GaPu (P4/mmm, tetragonal) by DFT-PBEsol (remark: not the ground state) → electronic DOS in a window of about ±0.2 eV centered on the Fermi energy 2.072 states/eV per atom, mean Fermi velocity ⟨vF⟩ 1.897 10⁵ m/s, spin polarisation of the electronic states near the Fermi level 69.96 %, largest local magnetic moment (spin contribution) 5.219 Bohr magnetons, energy per atom referenced to the I4/mmm structure 5.51 meV atom⁻¹